Simulation summary

At the r2SCAN level, Cu6Au3Be2Zn4 (space group No. 12) shows a cell volume of 387.3 Å³ and a number of formula units Z of 2.

At the r2SCAN level, La6CoIn2C (space group R-3) shows a unit cell volume (hexagonal axes, Z = 3) of 891.0 Å³ and a volume per atom of 29.70 Å³.

According to r2SCAN, LaPdGeSi2 (space group I4mm) has a unit cell volume of 190.8 Å³ and a number of atoms in the cell of 10.

At the r2SCAN level, LiMgNiSi (space group No. 216) shows a unit cell volume of 202.1 Å³, a number of formula units Z of 4 and a volume per atom of 12.63 Å³.

According to r2SCAN+D3(BJ), C6H8N2Se2 (space group No. 14) has a unit-cell volume (Z = 2) of 412.9 Å³.

At the r2SCAN+U level, Ca5Mn4O10 (space group No. 5) shows a unit cell volume (38 atoms) of 489.8 Å³.

At the SevenNet-l3i5 (machine-learned potential) level, ordered Mg0.75Hg0.25O (space group No. 123) shows a unit cell volume (8 atoms) of 91.49 Å³ and a volume per atom of 11.44 Å³.

At the rev-vdW-DF2 level, LaPdPb (space group No. 186) shows a volume of the unit cell of 156.1 Å³ and a number of atoms in the cell of 6.

According to revPBE+D3, Sr2Bi2O5 (space group No. 62) has a unit cell volume (36 atoms) of 678.6 Å³ and a volume per atom of 18.85 Å³.

At the PBEsol level, MgIr2C6 (space group No. 65) shows a unit cell volume (36 atoms) of 452.2 Å³.

At the r2SCAN level, Y3ZnAl3Si2 (space group No. 189) shows a unit cell volume of 175.9 Å³ and a number of atoms in the cell of 9.

At the HSE06 level, Mg2V2Zr (space group No. 139) (remark: not the ground state; doubtful) shows a unit cell volume of 180.8 Å³ and a number of formula units Z of 2.

At the r2SCAN+rVV10 level, Rb2Li2Mg3H3F7 (space group No. 107) shows a cell volume V of 397.5 Å³ and a number of atoms in the cell of 34.

At the r2SCAN level, KBr (space group No. 221) shows a unit-cell volume of 62.84 Å³ and a number of atoms in the cell of 2.

At the PBE level, GaAlSb2 (space group P3m1) shows a unit-cell volume (4 atoms) of 121.1 Å³.

At the LDA level, WMoS2Te2 (space group P-6m2) shows a unit cell volume of 120.4 Å³ and a number of formula units Z of 1.